Calculated properties

Within PBEsol on HSE06 bands + spin-orbit coupling, SbP$_3$ (R3, No. 146) is found to have a mean mobility of electrons over crystal directions at room temperature of 64.78 cm2/V·s, a 300 K electron mobility parallel to the basal plane of 35.76 cm2/V·s, a μ$_n$ (∥ c, T = 300 K) of 122.8 cm2/V·s, a directionally averaged hole mobility at room temperature of 78.21 cm2/V·s, a 300 K ab-plane hole mobility μ$_h$ of 66.57 cm2/V·s and a c-axis μ$_p$ at room temperature of 101.5 cm2/V·s. rutile GeO2 (P42/mnm) (-1% uniaxial strain along [001]) was studied in PBEsol on HSE06 bands + spin-orbit coupling, where its mean mobility of electrons over crystal directions at room temperature equals 399.2 cm2/V·s, its longitudinal electron mobility (parallel to stress, 300 K) equals 495.3 cm2/V·s and its μ$_n$ (⊥ stress, avg., 300 K) equals 351.1 cm2/V·s.